DFT results

Mg4Se2STe [I-42m] | DFT-r2SCAN | unit-cell volume: 430.2 Å³ | number of formula units Z: 2 | volume per atom: 26.89 Å³
AgLa6Sb5 [Cmcm] | DFT-r2SCAN | volume of the unit cell (48 atoms): 1660 Å³
Pt2SnHfSe8 [P2/m] | rVV10 | unit cell volume: 292.0 Å³ | number of atoms in the cell: 12
W3Cr2 [P4/mmm] | DFT-r2SCAN | cell volume (Z = 2): 141.5 Å³ | volume per atom: 14.15 Å³
TiCu3NaS4 [P-43m] | DFT-r2SCAN | unit cell volume (Z = 1): 176.9 Å³
Y3CS [C2] | DFT-PBEsol | volume of the unit cell (Z = 4): 428.6 Å³
Cd4STe3 [R3m] | rMS-RPBEl | cell volume V (hexagonal axes, 24 atoms): 798.7 Å³
Ni3Cr3Ca2SrP6 [F222] | MACE-MPA-0 (machine-learned potential) | cell volume (60 atoms): 995.7 Å³
HfNb2TaO8 [Pmmm] | SevenNet-0 (machine-learned potential) | volume of the conventional unit cell (12 atoms): 148.5 Å³ | volume per atom: 12.38 Å³
CdHgTe2 [Pmn21] | PBEsol+D3 | cell volume V: 268.8 Å³ | number of formula units Z: 2
ZrRu5VN7 [R3m] | DFT-PBEsol | volume of the unit cell (hexagonal axes, Z = 3): 410.1 Å³
Cs2AgAuCl2F4 [Fmmm] | SevenNet-l3i5+D3(BJ) (machine-learned potential) | cell volume: 947.1 Å³ | number of atoms in the cell: 40
V4AuSiB2 [Amm2] | MACE-MPA-0 (machine-learned potential) | cell volume (Z = 2): 200.2 Å³
Lu4AsPSe3 [P-6m2] | DFT-r2SCAN | cell volume: 233.0 Å³ | number of formula units Z: 1
Zn2Ni3Mn [P-3m1] | DFT-PBEsol | cell volume V: 138.0 Å³ | number of formula units Z: 2 | volume per atom: 11.50 Å³
Zn2Pb3S5 [C2/m] | r2SCAN+rVV10 | volume of the unit cell (20 atoms): 483.9 Å³
In4ZnMgO8 [F-43m] | r2SCAN+rVV10 | conventional cell volume: 707.2 Å³ | number of formula units Z: 4 | volume per atom: 12.63 Å³
CrScSrO4 [Pnma] | DFT-r2SCAN | unit cell volume: 327.0 Å³ | number of atoms in the cell: 28
IrLiO3 [Pmma] | DFT-r2SCAN | cell volume: 103.0 Å³ | number of formula units Z: 2
GaHg2PtGd4 [Pmmm] | SevenNet-l3i5 (machine-learned potential) | unit-cell volume: 199.7 Å³ | number of atoms in the cell: 8
GePS [C2/m] | rev-vdW-DF2 | conventional cell volume: 265.0 Å³ | number of formula units Z: 4 | volume per atom: 22.08 Å³
IrF4 [Fdd2] | SevenNet-l3i5 (machine-learned potential) | unit cell volume: 545.6 Å³ | number of atoms in the cell: 40 | volume per atom: 13.64 Å³
Ir2CoMo [P4/mmm] | optPBE-vdW | unit cell volume (4 atoms): 55.68 Å³ | volume per atom: 13.92 Å³
In6PBi2Sb3 [Cm] | DFT-r2SCAN | unit cell volume (24 atoms): 829.2 Å³
Pt2PaY [Pmmn] | DFT-r2SCAN | cell volume V (8 atoms): 178.4 Å³ | volume per atom: 22.30 Å³
YMg5Pd2 [Immm] | DFT-r2SCAN | cell volume V (Z = 2): 337.0 Å³
Ge5Si [I-4m2] | CHGNet 0.3.0 (machine-learned potential) | volume of the conventional unit cell (12 atoms): 279.6 Å³ | volume per atom: 23.30 Å³
Pt2Ba2SiAs [P21] | DFT-r2SCAN | unit cell volume: 303.2 Å³ | number of atoms in the cell: 12
Cd3SSe2 [Cm] | MACE-MPA-0 (machine-learned potential) | volume of the unit cell: 693.8 Å³ | number of formula units Z: 4
NiTc2O8 [C2/m] | r2SCAN+U+rVV10 | unit cell volume (22 atoms): 314.2 Å³
Cs2HgSe [Fm-3m] | WC | cell volume V (Z = 4): 602.4 Å³
NaCl-type AgI | PET-MAD-S 1.6 (machine-learned potential) | volume of the conventional unit cell: 233.6 Å³ | number of formula units Z: 4